DFT results

* monoclinic In3Cr2Cl7 (indium chromium chloride) (C2/m): r2SCAN+U+rVV10 mean Bader effective charge Q_B of In 0.81 e, mean Bader effective charge Q_B of Cr 1.39 e, mean Bader effective charge Q_B of Cl -0.74 e
* Ga3AsS3 (Cm): r²SCAN mean Bader effective charge Q_B of Ga 1.13 e, mean Bader effective charge Q_B of As -0.77 e, mean Bader effective charge Q_B of S -0.87 e
* tetragonal Ba2MgZn3Si4 (barium magnesium zinc silicide) (P-4m2): r²SCAN mean Bader effective charge Q_B of Ba 1.21 e, mean Bader effective charge Q_B of Mg 1.54 e, mean Bader effective charge Q_B of Zn 0.00 e, mean Bader effective charge Q_B of Si -0.99 e
* rhombohedral Hf-V-Zn compound Hf3VZn8 (R3m): r²SCAN mean Bader effective charge Q_B of Hf 1.18 e, mean Bader effective charge Q_B of V 0.63 e, mean Bader effective charge Q_B of Zn -0.52 e
* Tm2Ni21B6 (Fm-3m): r²SCAN mean Bader effective charge Q_B of Tm 1.50 e, mean Bader effective charge Q_B of Ni -0.06 e, mean Bader effective charge Q_B of B -0.31 e
* Ni5PdPt6 (Cmmm): r²SCAN mean Bader effective charge Q_B of Ni 0.45 e, mean Bader effective charge Q_B of Pd 0.03 e, mean Bader effective charge Q_B of Pt -0.38 e
* Au6InSn (I4/mmm): r²SCAN mean Bader effective charge Q_B of Au -0.29 e, mean Bader effective charge Q_B of In 0.89 e, mean Bader effective charge Q_B of Sn 0.85 e
* monoclinic Ag2PbRuBr8 (silver lead ruthenium bromide) (P2/m): r2SCAN+rVV10 mean Bader effective charge Q_B of Ag 0.54 e, mean Bader effective charge Q_B of Pb 1.21 e, mean Bader effective charge Q_B of Ru 0.99 e, mean Bader effective charge Q_B of Br -0.41 e
* tetragonal Ag6ZnSb (silver zinc antimonide) (P4/mmm): r²SCAN mean Bader effective charge Q_B of Ag -0.05 e, mean Bader effective charge Q_B of Zn 0.32 e, mean Bader effective charge Q_B of Sb 0.01 e
* orthorhombic La3Rh2Cu2Si4 (lanthanum rhodium copper silicide) (Immm): r²SCAN mean Bader effective charge Q_B of La 1.51 e, mean Bader effective charge Q_B of Rh -0.94 e, mean Bader effective charge Q_B of Cu -0.60 e, mean Bader effective charge Q_B of Si -0.36 e
* monoclinic Ca3Co3(AsO4)4 (P21/c): r2SCAN+U mean Bader effective charge Q_B of Ca 1.67 e, mean Bader effective charge Q_B of Co 1.43 e, mean Bader effective charge Q_B of As 2.81 e, mean Bader effective charge Q_B of O -1.28 e
* κ-Co3AlC (Pm-3m): r²SCAN mean Bader effective charge Q_B of Co -0.16 e, mean Bader effective charge Q_B of Al 1.67 e, mean Bader effective charge Q_B of C -1.18 e
* triclinic Ba11Nb6S28 (barium niobium sulfide) (P1): r2SCAN+rVV10 mean Bader effective charge Q_B of Ba 1.53 e, mean Bader effective charge Q_B of Nb 2.01 e, mean Bader effective charge Q_B of S -1.03 e
* cubic Eu-Sn compound EuSn3 (Pm-3m): r²SCAN mean Bader effective charge Q_B of Eu 1.21 e, mean Bader effective charge Q_B of Sn -0.40 e
* orthorhombic KAuNpTe3 (potassium gold neptunium telluride) (Cmcm): r2SCAN+rVV10 mean Bader effective charge Q_B of K 0.81 e, mean Bader effective charge Q_B of Au -0.42 e, mean Bader effective charge Q_B of Np 1.70 e, mean Bader effective charge Q_B of Te -0.69 e
* orthorhombic Zr-Ir-Pt compound Zr2Ir3Pt3 (Pmmm): r²SCAN mean Bader effective charge Q_B of Zr 1.90 e, mean Bader effective charge Q_B of Ir -0.59 e, mean Bader effective charge Q_B of Pt -0.67 e
* tetragonal Hf-Ni-Ag compound Hf2NiAg3 (P4mm): r²SCAN mean Bader effective charge Q_B of Hf 1.57 e, mean Bader effective charge Q_B of Ni -0.83 e, mean Bader effective charge Q_B of Ag -0.77 e
* monoclinic Na4CuPoO6 (C2/c): r2SCAN+U mean Bader effective charge Q_B of Na 0.87 e, mean Bader effective charge Q_B of Cu 1.14 e, mean Bader effective charge Q_B of Po 2.89 e, mean Bader effective charge Q_B of O -1.25 e
* Tl4TeBr2 (I-42d): r2SCAN+rVV10 mean Bader effective charge Q_B of Tl 0.54 e, mean Bader effective charge Q_B of Te -0.81 e, mean Bader effective charge Q_B of Br -0.67 e
* CaPtAl3 (Pnma): r²SCAN mean Bader effective charge Q_B of Ca 1.33 e, mean Bader effective charge Q_B of Pt -4.38 e, mean Bader effective charge Q_B of Al 1.02 e
* rhombohedral Sc-Rh-Pt-Zn compound Sc4Rh2PtZn (R-3m): r²SCAN mean Bader effective charge Q_B of Sc 1.58 e, mean Bader effective charge Q_B of Rh -1.75 e, mean Bader effective charge Q_B of Pt -1.96 e, mean Bader effective charge Q_B of Zn -0.86 e
* orthorhombic Mn-Pt compound MnPt2 (Cmcm): r²SCAN mean Bader effective charge Q_B of Mn 1.05 e, mean Bader effective charge Q_B of Pt -0.52 e
* Zr8Pd3Cu (P4/mmm): r²SCAN mean Bader effective charge Q_B of Pd -1.53 e, mean Bader effective charge Q_B of Cu -1.22 e
* monoclinic Mg3Fe3(AsO4)4 (P21/c): r2SCAN+U mean Bader effective charge Q_B of Mg 1.78 e, mean Bader effective charge Q_B of Fe 1.49 e, mean Bader effective charge Q_B of As 2.84 e, mean Bader effective charge Q_B of O -1.32 e
* breathing pyrochlore CuGaCr4S8: r²SCAN mean Bader effective charge Q_B of Cu 0.59 e, mean Bader effective charge Q_B of Ga 1.34 e, mean Bader effective charge Q_B of Cr 1.41 e, mean Bader effective charge Q_B of S -0.95 e
* orthorhombic cobalt monoarsenide (CoAs) (Pnma): r²SCAN mean Bader effective charge Q_B of Co 0.19 e, mean Bader effective charge Q_B of As -0.19 e
* AuZnIn2 (Amm2): r²SCAN mean Bader effective charge Q_B of Au -0.97 e, mean Bader effective charge Q_B of Zn 0.02 e, mean Bader effective charge Q_B of In 0.48 e
* V2P (Pnma): r²SCAN mean Bader effective charge Q_B of V 0.87 e, mean Bader effective charge Q_B of P -1.74 e
* monoclinic Na4ZnPd3O8 (sodium zinc palladium oxide) (C2/m): r²SCAN mean Bader effective charge Q_B of Na 0.87 e, mean Bader effective charge Q_B of Zn 1.27 e, mean Bader effective charge Q_B of Pd 1.25 e, mean Bader effective charge Q_B of O -1.06 e
* triclinic C14H15ClHg2I2N2OS (P-1): r2SCAN+rVV10 mean Bader effective charge Q_B of N -1.31 e, mean Bader effective charge Q_B of H 0.09 e, mean Bader effective charge Q_B of Hg 0.65 e, mean Bader effective charge Q_B of C 0.10 e, mean Bader effective charge Q_B of O -1.34 e, mean Bader effective charge Q_B of S 1.27 e
* tetragonal Sc-Co-Zn compound Sc2CoZn (P4/mmm): r²SCAN mean Bader effective charge Q_B of Sc 1.44 e, mean Bader effective charge Q_B of Co -1.63 e, mean Bader effective charge Q_B of Zn -1.25 e
* hexagonal Nb4AuC2S (P-6m2): r²SCAN mean Bader effective charge Q_B of Nb 1.54 e, mean Bader effective charge Q_B of Au -1.10 e, mean Bader effective charge Q_B of C -1.90 e, mean Bader effective charge Q_B of S -1.27 e